We ran dielectric-dependent PBE0 on an a-Si0.7Hf0.3O2/GaN stack (remark: a learned potential made the glass) and found that its calculated band-gap energy of the gate insulator is 8.45 eV.
When an a-Si0.7Ga0.3O1.13N0.48/GaN stack is calculated with dielectric-dependent PBE0 (remark: a learned potential made the glass), the calculated band-gap energy of the gate insulator is 5.991 eV.
When amorphous Y0.6Zn0.4O1.3 on GaN is calculated with dielectric-dependent PBE0 (remark: a learned potential made the glass), the calculated band-gap energy of the gate insulator is 4.768 eV.
We ran dielectric-dependent PBE0 on an a-Ca0.8Al0.2O1.1/GaN stack (remark: a learned potential made the glass) and found that its calculated band-gap energy of the gate insulator is 5.48 eV.
When an a-Si0.7B0.3O1.85/GaN stack is calculated with dielectric-dependent PBE0 (remark: a learned potential made the glass), the calculated band-gap energy of the gate insulator is 10.275 eV.
When an a-Ca2Nb2O7/Si stack is calculated with dielectric-dependent PBE0 (remark: a learned potential made the glass; this method failed its lab check), the calculated band-gap energy of the gate insulator is 6.002 eV.
We ran dielectric-dependent PBE0 on an a-Ba0.7Sc0.3O1.15/GaAs stack (remark: a learned potential made the glass; this method failed its lab check) and found that its calculated band-gap energy of the gate insulator is 4.461 eV.
When an a-Al2Hf2O7/MoTe2 monolayer stack is calculated with dielectric-dependent PBE0 (remark: a learned potential made the glass; this method failed its lab check), the calculated band-gap energy of the gate insulator is 6.642 eV.
We ran dielectric-dependent PBE0 on an a-BGaO3/MoS2 monolayer stack (remark: a learned potential made the glass; this method failed its lab check) and found that its calculated band-gap energy of the gate insulator is 6.941 eV.
When an a-Ba2Y2O5/InP stack is calculated with dielectric-dependent PBE0 (remark: a learned potential made the glass; this method failed its lab check), the calculated band-gap energy of the gate insulator is 4.513 eV.
We ran dielectric-dependent PBE0 on an a-Mg0.9Sc0.1O1.05/GaN stack (remark: a learned potential made the glass) and found that its calculated band-gap energy of the gate insulator is 5.62 eV.
When amorphous La0.9Hf0.1O0.94N0.4 on 4H-SiC is calculated with dielectric-dependent PBE0 (remark: a learned potential made the glass), the calculated band-gap energy of the gate insulator is 3.082 eV.
When an a-Ta0.9Sc0.1O2.06N0.23/GaN stack is calculated with dielectric-dependent PBE0 (remark: a learned potential made the glass), the calculated band-gap energy of the gate insulator is 4.953 eV.
We ran dielectric-dependent PBE0 on an a-Si3N4/4H-SiC stack (remark: a learned potential made the glass) and found that its calculated band-gap energy of the gate insulator is 4.66 eV.
We ran dielectric-dependent PBE0 on an a-AlLuO3/GaSb stack (remark: a learned potential made the glass; this method failed its lab check) and found that its calculated band-gap energy of the gate insulator is 6.397 eV.
When an a-Ge0.7Ga0.3O1.85/4H-SiC stack is calculated with dielectric-dependent PBE0 (remark: a learned potential made the glass), the calculated band-gap energy of the gate insulator is 6.133 eV.